r2SCAN gives Cu3Tl4F12 [Immm] a magnetic moment per formula unit of 1.00 μB. PBEsol predicts that MnNi [R-3m] has a magnetic moment per formula unit of 0.00 μB. PBE gives HfKS2 [P63/mmc] a magnetic moment per formula unit of 0.37 μB. r2SCAN+rVV10 gives Cd3MgTe4 [P-43m] a magnetic moment per formula unit of 0.00 μB. r2SCAN+rVV10 predicts that Bi2Rh4Ti5 [I4/mmm] has a magnetic moment per formula unit of 0.00 μB. HSE06 predicts that sodium alanate (NaAlH4) [I41/a] has a magnetic moment per formula unit of 0.00 μB. r2SCAN gives Sr2PbV2O8 [R3m] a magnetic moment per formula unit of 0.00 μB. r2SCAN predicts that Al2Fe8Si [C2/m] has a magnetic moment per formula unit of 19.65 μB. r2SCAN predicts that SnTi3 [Pm-3m] has a magnetic moment per formula unit of 3.99 μB. r2SCAN+rVV10 predicts that Tc3Sb3As4 [Im-3m] has a magnetic moment per formula unit of 0.00 μB. PBEsol gives Pd2PtFe [Fm-3m] (remark: another spin order may be lower) a magnetic moment per formula unit of 3.89 μB. r2SCAN predicts that Np2HgK3O9 [P-3m1] has a magnetic moment per formula unit of 0.00 μB. HSE12s gives Fe2Te [P-3m1] a magnetic moment per formula unit of 6.22 μB. r2SCAN gives MgSc2B6 [Pmma] a magnetic moment per formula unit of 0.00 μB. HSE06 predicts that Mn2CoAl [P4mm] (remark: doubtful: it relaxed to a cell whose proportions differ from the given one's by over 8%) has a magnetic moment per formula unit of 9.97 μB. r2SCAN predicts that PbVF6 [R-3] (remark: another spin order may be lower) has a magnetic moment per formula unit of 1.00 μB. r2SCAN+rVV10 predicts that SnMg2GeP4 [Pc] has a magnetic moment per formula unit of 0.00 μB. r2SCAN gives MnFe2Pt5 [Cmmm] a magnetic moment per formula unit of 0.00 μB. HISS predicts that MnScF5 [C2/c] (remark: other calculations of this phase find no net moment) has a magnetic moment per formula unit of 5.00 μB. LAK gives PtCo3Fe4 [P4/mmm] (remark: another spin order may be lower) a magnetic moment per formula unit of 17.8 μB. r2SCAN predicts that MgCo2Ge2 [I4/mmm] has a magnetic moment per formula unit of 0.00 μB. HSEsol gives La2SiN3 [Cmce] a magnetic moment per formula unit of 0.00 μB. OFR2 predicts that Ni5Fe [P-6m2] (remark: another spin order may be lower) has a magnetic moment per formula unit of 5.86 μB. r2SCAN predicts that Pd3GdB [Pm-3m] (remark: the magnetic order is undecided) has a magnetic moment per formula unit of 0.00 μB. optB88-vdW predicts that NbTlTe2 [P-6m2] has a magnetic moment per formula unit of 0.00 μB. r2SCAN predicts that MnCsHO [Ima2] has a magnetic moment per formula unit of 0.00 μB. r2SCAN predicts that PtPd2Ti2 [Cmcm] has a magnetic moment per formula unit of 0.00 μB. N12 predicts that Hf3VCo4 [P4/mmm] (remark: another spin order may be lower) has a magnetic moment per formula unit of 4.09 μB. r2SCAN predicts that Be16Sc6Ge7 [P-6] has a magnetic moment per formula unit of 0.00 μB. r2SCAN gives HgSi29N40 [Pm] a magnetic moment per formula unit of 0.00 μB. r2SCAN+rVV10 gives Cs2Ca2BrCl5 [Amm2] a magnetic moment per formula unit of 0.00 μB. RPBE predicts that C14 ZrMn2 [P63/mmc] (remark: other calculations of this phase find no net moment) has a magnetic moment per formula unit of 1.57 μB.